Calculated properties

- intermetallic Sc₂TiGa (P4/mmm), lattice fixed to that of Sc₂HfGa: PBEsol+DMFT electronic specific heat coefficient 11.852 mJ/(mol K²)
- ScAlV2O6 (P1): r²SCAN+U CV,m at 50 K 10 J/(mol K), CV,m at 100 K 49 J/(mol K), CV,m at 200 K 134 J/(mol K), CV,m at 298 K 181 J/(mol K), CV,m at 600 K 229 J/(mol K), CV,m at 1000 K 242 J/(mol K)